formula, space group, functional, remark, net magnetic moment [μB per formula unit]
monoclinic ZnMnSi2O6, "C2/c, no. 15", r2SCAN+rVV10, -, 0.00
infinite-layer LaNiO2, -, DFT (PBEsol), -, 0.13
ThAs, Fm-3m, r2SCAN+rVV10, -, 0.00
ThO, Fm-3m, DFT (r2SCAN), -, 0.00
orthorhombic Sr3Fe4Ni2Ge6 (strontium iron nickel germanide), "Immm, no. 71", DFT (PBE), -, 0.00
monoclinic V3S2Se3Te, "Cm, no. 8", rVV10, another spin order may be lower, 2.46
tetragonal PdPtGe (palladium platinum germanide), "I-4m2, no. 119", DFT (r2SCAN), -, 0.00
orthorhombic Ce-Ni-Al compound CeNiAl2, "Cmcm, no. 63", DFT (r2SCAN), other calculations of this phase find no net moment, 0.82
CuAu-ordered AgInSe2, -, hybrid DFT (HSE06), -, 0.00
GdPdAl, P-62m, hybrid DFT (HSE06), -, 7.35
Li2MgCdAs2, P-4m2, DFT (r2SCAN), -, 0.00
triclinic LiSrC2N, "P1, no. 1", DFT (r2SCAN), -, 0.00
monoclinic Cs4PtCN2, "Cm, no. 8", DFT (r2SCAN), -, 0.00
triclinic SrCu2BiF8 (strontium copper bismuth fluoride), "P-1, no. 2", TM, another spin order may be lower, 1.00
Sc32AlSb31, Im-3m, DFT (r2SCAN), the magnetic order is undecided, 8.95
Cs2VP2, Ibam, DFT (PBE), other calculations of this phase find no net moment, 1.0
tetragonal Y5SiSe4, "I4/m, no. 87", DFT (r2SCAN), -, 0.00
MgHf3B4C2, R-3m, DFT (PBEsol), -, 0.00
Li4CoSbO6, C2, r2SCAN+U+rVV10, -, 0.00
trigonal CaZrTaN3 (calcium zirconium tantalum nitride), "P3m1, no. 156", DFT (r2SCAN), -, 0.00
orthorhombic NdSbSe, "Pnma, no. 62", DFT (r2SCAN), 4f moments left out, 0.00
triclinic Zn16Ge15BiSb31Te, "P1, no. 1", HSEsol, -, 0.00
hexagonal Hf2NbN3 (hafnium niobium nitride), "P6_3/mmc, no. 194", DFT (r2SCAN), -, 0.00
orthorhombic GdPd2Si2 (gadolinium palladium silicide), "Fmmm, no. 69", BLYP+U, another spin order may be lower, 7.12
cubic ErPtP (erbium platinum phosphide), "F-43m, no. 216", PBEsol+SOC, another spin order may be lower, 2.66
orthorhombic ZrTi2N4 (zirconium titanium nitride), "Pnma, no. 62", DFT (r2SCAN), -, 0.00
orthorhombic BaY2O4 (barium yttrium oxide), "Cmcm, no. 63", DFT (r2SCAN), -, 0.00
trigonal LaOsSbO6, "P312, no. 149", DFT (LDA), another spin order may be lower, 1.94
tetragonal Co-Pt-Pd compound Co4PtPd4, "I4/mmm, no. 139", GAM, another spin order may be lower, 9.21
Sc2OsSi2, C2/m, DFT (r2SCAN), -, 0.00
cubic Fe3Ge (iron germanide), "Fm-3m, no. 225", BEEF-vdW, -, 5.27
tetragonal AlO(NO3), "I-4, no. 82", r2SCAN+rVV10, -, 0.00